Computed values

According to r²SCAN, Ca3ScZn4 (P4/mmm) has a mean Bader basin volume (Ca) of 15.2 Å³, a mean Bader basin volume (Sc) of 13.1 Å³ and a mean Bader basin volume (Zn) of 30.6 Å³.